{"formula": "CaLaMgTaO6", "sg": "Pc, no. 7", "xc": "first-order quasi-harmonic phonons in HSE06 (with r²SCAN's k-mesh correction)", "HSE06 bulk modulus (Reuss average) at room temperature [GPa]": 144.5, "average linear CTE (300–1000 K, HSE06) [ppm/°C]": 10.5, "orientationally averaged CLTE at room temperature calculated with HSE06 [ppm/°C]": 9.1, "Grüneisen γ (300 K, HSE06)": 1.52, "constant-pressure heat capacity C_p at room temperature (HSE06) [J/(mol K)]": 200, "isochoric temperature derivative of pressure at room temperature from the HSE06 hybrid functional [MPa/K]": 4.01}
{"formula": "Lu2GeO5", "sg": "C2/c, no. 15", "xc": "r2SCAN", "constant-volume heat capacity (Cv, 50 K) [J/(mol K)]": 31.2, "constant-volume heat capacity (Cv, 100 K) [J/(mol K)]": 72.8, "constant-volume heat capacity (Cv, 200 K) [J/(mol K)]": 124.8, "constant-volume heat capacity (Cv, 298 K) [J/(mol K)]": 152.8, "constant-volume heat capacity (Cv, 600 K) [J/(mol K)]": 184.0, "constant-volume heat capacity (Cv, 1000 K) [J/(mol K)]": 193.6}